Computed values

* FeGaI6 (Cm): PBEsol0 calculated E_gap 2.82 eV
* K2U2O7 (P21/c), n-type conduction: r²SCAN + spin-orbit coupling absolute Seebeck coefficient S(T = 300 K) at doping level N = 1e+18 cm⁻³ -619 uV/K, absolute Seebeck coefficient S(T = 300 K) at doping level N = 1e+19 cm⁻³ -421 uV/K, absolute Seebeck coefficient S(T = 300 K) at doping level N = 1e+20 cm⁻³ -223 uV/K, absolute Seebeck coefficient S(T = 300 K) at doping level N = 1e+21 cm⁻³ -41 uV/K
* ZnFe4SiO8 (Imm2): r²SCAN+U density ρ 5.08 g/cc, energy above the lowest-energy combination of other phases 94 meV/atom
* monolayer antimonene on VTe2: r²SCAN+rVV10 rigid work of separation 0.234 J m⁻², sheet-to-surface distance 3.713 angstrom, work function Φ of the contact 4.825 eV, vacuum level with the sheet relative to that without it -0.144 eV
* a-Ge–Sb–Te–S (5 at.% Ge, 13 at.% Sb, 76 at.% Te and 6 at.% S): r²SCAN with HSE06's shift (remark: a learned potential made the glass) index of refraction at 1550 nm 4.978
* Ba3La4O9 (R3): DFT (r2SCAN) G 31.2 GPa, modulus of elasticity 84.2 GPa, lateral contraction ratio ν 0.35, density ρ 5.83 g/cc, B 93.6 GPa, elastic anisotropy index Aᵁ 0.44
* Ca4N2HBr (R-3m): DFT-PBEsol mean atomic volume 17.7 Å³ per atom
* Zr2AuGa (Cmmm): DFT (r2SCAN) (remark: without LO-TO splitting) ω_max(Γ) 229 cm⁻¹